Calculated properties

r²SCAN gives the (10-2) surface of Mn2Cr5SbO12 in P-1 (remark: on (10−2), next to Mn and O, at a higher saddle than the lowest, with the bond at 1.06 Å) a transition-state energy ETS for dissociative adsorption of H2 (r²SCAN) of 0.58 eV.